Computed values

At the r2SCAN+U level, Mo2In2O7 (#82) shows a magnetic moment of 0.00 μB per formula unit. At the HSE06 level, Rh2ZnO4 (#227) shows a magnetic moment of 0.00 μB per formula unit.